r2SCAN+rVV10 gives LuAuO4 (lutetium gold oxide) (space group Cmmm) a density of 9.57 g/cm³ and a cohesive energy of 4.84 eV/atom.

r²SCAN gives Cu2CdBr4 (copper cadmium bromide) (space group I-4) a density of 4.87 g/cm³, an energy above competing phases of 51 meV/atom and a cohesive energy of 2.65 eV/atom.

r2SCAN+rVV10 gives MgHg2MnTe4 (magnesium mercury manganese telluride) (space group I-42m) a density of 6.15 g/cm³, an energy above competing phases of 16 meV/atom and a cohesive energy of 2.56 eV/atom.

r²SCAN predicts that NaRh2O3(OH) (space group P2_1/m) (non-spin-polarized) has a density of 6.10 g/cm³ and a cohesive energy of 4.37 eV/atom.

PBEsol predicts that LuCuS2 (lutetium copper sulfide) (space group P3m1) has a density of 6.690 g/cm³, a mean distance to the nearest neighbour of 2.362 Å, a lattice constant a of 3.803 Å, a lattice constant c of 5.997 Å and a mean distance from the Lu site to its 6 nearest neighbours of 2.666 Å.

PBEsol gives BaPb2As2 (barium lead arsenide) (space group P-3m1) a density of 7.348 g/cm³, a mean distance to the nearest neighbour of 2.970 Å, a lattice constant a of 5.168 Å, a lattice constant c of 6.853 Å and a mean distance from the Pb site to its 4 nearest neighbours of 3.003 Å.

r²SCAN predicts that SrOsSi3 (strontium osmium silicide) (space group I4mm) has a density of 6.54 g/cm³, an energy above competing phases of 123 meV/atom, a cohesive energy of 5.15 eV/atom and a states at Fermi level of 0.37 per eV per atom.

r²SCAN predicts that Hf2AsN (space group P6_3/mmc) has a density of 12.15 g/cm³, a cohesive energy of 6.51 eV/atom and a states at Fermi level of 0.144 per eV per atom.

r²SCAN predicts that Ti2Ta2Al2C5 (titanium tantalum aluminum carbide) (space group R-3m) has a density of 7.61 g/cm³, a cohesive energy of 7.05 eV/atom and a states at Fermi level of 0.222 per eV per atom.

PBEsol gives GaInBP3 (space group P3m1) a density of 4.255 g/cm³, a mean distance to the nearest neighbour of 2.195 Å, a lattice constant a of 3.724 Å, a lattice constant c of 9.369 Å and a mean distance from the In site to its 4 nearest neighbours of 2.450 Å.

r²SCAN predicts that spinel LiCrGeO4 (space group Imma) has a density of 4.70 g/cm³, an energy above competing phases of -31 meV/atom and a cohesive energy of 5.10 eV/atom. As measured, LiCrGeO4 (spinel, Fd-3m) has a density of 4.72 g/cm³ (X-ray density).

r²SCAN gives RaGaReN4 (radium gallium rhenium nitride) (space group I-4) a density of 6.77 g/cm³, an energy above competing phases of 48 meV/atom and a cohesive energy of 5.01 eV/atom.